Calculated properties

HSE06 gives Cd1 Mg1 Te2 in P4̄m2 a magnetic moment of 0.00 μB/formula unit.
r2SCAN predicts that Zr4InN in P2/m has a net magnetic moment of 0.00 μB/formula unit.